## Al12 Eu2 Mn5 (R-3m)
DFT-r2SCAN results
principal component of the electric field gradient at the europium site: -4.35 ×10²¹ V/m²
Eu-site field-gradient asymmetry parameter: 0.00
modulus of the europium nuclear quadrupole coupling e²Qq/h: 94.9 MHz
highest nuclear quadrupole resonance frequency of europium: 28.5 MHz

## F3 H1 K2 Mg1 (Immm)
DFT-r2SCAN results
principal component of the electric field gradient at the potassium site: -0.45 ×10²¹ V/m²
K-site field-gradient asymmetry parameter: 0.29
modulus of the potassium nuclear quadrupole coupling e²Qq/h: 0.663 MHz
highest nuclear quadrupole resonance frequency of potassium: 0.336 MHz
principal component of the electric field gradient at the magnesium site: -0.35 ×10²¹ V/m²
Mg-site field-gradient asymmetry parameter: 0.54